orthorhombic BaCuLaS₃ (Cmcm); r2SCAN + SOC; valence spin splitting 0.00 meV; valence spin splitting coefficient α 0.00 eV Å; conduction spin splitting 0.00 meV; conduction spin splitting coefficient α 0.00 eV Å
tetragonal F₃Sb (P4/nmm); r2SCAN + SOC; valence spin splitting 0.00 meV; valence spin splitting coefficient α 0.00 eV Å; conduction spin splitting 0.00 meV; conduction spin splitting coefficient α 0.00 eV Å
monoclinic LaO₁₄P₅ (P2₁/c); r2SCAN + SOC; valence spin splitting 0.00 meV; valence spin splitting coefficient α 0.00 eV Å; conduction spin splitting 0.00 meV; conduction spin splitting coefficient α 0.00 eV Å
monoclinic C₁₃H₉N₃O₂ (P2₁); r2SCAN + SOC; valence spin splitting 0.00 meV; conduction spin splitting 0.00 meV
monoclinic F₅LiSe (Cc); r2SCAN + SOC; valence spin splitting 0.00 meV; conduction spin splitting 6 meV; conduction spin splitting coefficient α 0.09 eV Å
K3O(NO2) (I4cm); r2SCAN + SOC; valence spin splitting 0.00 meV; conduction spin splitting 0.00 meV
alpha-BeCl₂; r2SCAN + SOC; valence spin splitting 0.00 meV; valence spin splitting coefficient α 0.00 eV Å; conduction spin splitting 0.00 meV; conduction spin splitting coefficient α 0.00 eV Å
monoclinic F₈Pb₂Th (C2/m); r2SCAN + SOC; valence spin splitting 0.00 meV; valence spin splitting coefficient α 0.00 eV Å; conduction spin splitting 0.00 meV; conduction spin splitting coefficient α 0.00 eV Å
Ba2OsN4 (P21/m); r2SCAN + SOC; valence spin splitting 0.00 meV; valence spin splitting coefficient α 0.00 eV Å; conduction spin splitting 0.00 meV; conduction spin splitting coefficient α 0.00 eV Å
vimsite (B₂CaH₄O₆); r2SCAN + SOC; valence spin splitting 0.00 meV; valence spin splitting coefficient α 0.00 eV Å; conduction spin splitting 0.00 meV; conduction spin splitting coefficient α 0.00 eV Å
tetragonal Ga₂S₄Sb (P4/nnc); r2SCAN + SOC; valence spin splitting 0.00 meV; valence spin splitting coefficient α 0.00 eV Å; conduction spin splitting 0.00 meV; conduction spin splitting coefficient α 0.00 eV Å
triclinic C₇H₈O₂S (P1̄); r2SCAN + SOC; valence spin splitting 0.00 meV; valence spin splitting coefficient α 0.00 eV Å; conduction spin splitting 0.00 meV; conduction spin splitting coefficient α 0.00 eV Å
TaIrSe4 (Pmn21); r2SCAN + SOC; valence spin splitting 7 meV; valence spin splitting coefficient α 0.16 eV Å; conduction spin splitting 17 meV; conduction spin splitting coefficient α 0.24 eV Å
orthorhombic Rb₂Se₅ (P2₁2₁2₁); r2SCAN + SOC; valence spin splitting 17 meV; valence spin splitting coefficient α 0.23 eV Å; conduction spin splitting 26 meV
monoclinic UO₂Cl₂·H₂O (P2₁/m); r2SCAN + SOC; valence spin splitting 0.00 meV; valence spin splitting coefficient α 0.00 eV Å; conduction spin splitting 0.00 meV; conduction spin splitting coefficient α 0.00 eV Å
rhombohedral CaF₃In (R3m); r2SCAN + SOC; valence spin splitting 0.00 meV; conduction spin splitting 0.00 meV; conduction spin splitting coefficient α 0.08 eV Å
monoclinic C₈H₁₆N₄O₅ (P2₁); r2SCAN + SOC; valence spin splitting 0.00 meV; conduction spin splitting 0.00 meV
cubic BaGeMg (P2₁3); r2SCAN + SOC; valence spin splitting 8 meV; conduction spin splitting 0.00 meV
monoclinic H₄Sn (C2/c); r2SCAN + SOC; valence spin splitting 0.00 meV; valence spin splitting coefficient α 0.00 eV Å; conduction spin splitting 0.00 meV; conduction spin splitting coefficient α 0.00 eV Å
Y(CN2)F (P21/m); r2SCAN + SOC; valence spin splitting 0.00 meV; valence spin splitting coefficient α 0.00 eV Å; conduction spin splitting 0.00 meV; conduction spin splitting coefficient α 0.00 eV Å
orthorhombic O₇STe₂ (Pmn2₁); r2SCAN + SOC; valence spin splitting 1 meV; valence spin splitting coefficient α 0.06 eV Å; conduction spin splitting 4 meV
triclinic C₁₈H₁₃ClN₂O (P1̄); r2SCAN + SOC; valence spin splitting 0.00 meV; valence spin splitting coefficient α 0.00 eV Å; conduction spin splitting 0.00 meV; conduction spin splitting coefficient α 0.00 eV Å
CsZnAuS2 (Cmme); r2SCAN + SOC; valence spin splitting 0.00 meV; valence spin splitting coefficient α 0.00 eV Å; conduction spin splitting 0.00 meV; conduction spin splitting coefficient α 0.00 eV Å
hexagonal NaRaSb (P6̄2m); r2SCAN + SOC; valence spin splitting 0.00 meV; conduction spin splitting 0.00 meV
rhombohedral Br₈Ca₃Mg (R3̄m); r2SCAN + SOC; valence spin splitting 0.00 meV; valence spin splitting coefficient α 0.00 eV Å; conduction spin splitting 0.00 meV; conduction spin splitting coefficient α 0.00 eV Å
rhombohedral ILaLi₂O₆ (R3̄); r2SCAN + SOC; valence spin splitting 0.00 meV; valence spin splitting coefficient α 0.00 eV Å; conduction spin splitting 0.00 meV; conduction spin splitting coefficient α 0.00 eV Å
K3Sc3HfSe8 (R-3m); r2SCAN + SOC; valence spin splitting 0.00 meV; valence spin splitting coefficient α 0.00 eV Å; conduction spin splitting 0.00 meV; conduction spin splitting coefficient α 0.00 eV Å
tetragonal AsBr₅Rb₂ (I4mm); r2SCAN + SOC; valence spin splitting 26 meV; valence spin splitting coefficient α 0.23 eV Å; conduction spin splitting 0.00 meV; conduction spin splitting coefficient α 0.11 eV Å
trigonal BrH₂K₃ (P3̄m1); r2SCAN + SOC; valence spin splitting 0.00 meV; valence spin splitting coefficient α 0.00 eV Å; conduction spin splitting 0.00 meV; conduction spin splitting coefficient α 0.00 eV Å
triclinic C₁₂H₆N₄ (P1̄); r2SCAN + SOC; valence spin splitting 0.00 meV; valence spin splitting coefficient α 0.00 eV Å; conduction spin splitting 0.00 meV; conduction spin splitting coefficient α 0.00 eV Å
TlCo3O6 (C2/m); r2SCAN + SOC; valence spin splitting 0.00 meV; valence spin splitting coefficient α 0.00 eV Å; conduction spin splitting 0.00 meV; conduction spin splitting coefficient α 0.00 eV Å
orthorhombic Ga₄Te₃ (Pnnm); r2SCAN + SOC; valence spin splitting 0.00 meV; valence spin splitting coefficient α 0.00 eV Å; conduction spin splitting 0.00 meV; conduction spin splitting coefficient α 0.00 eV Å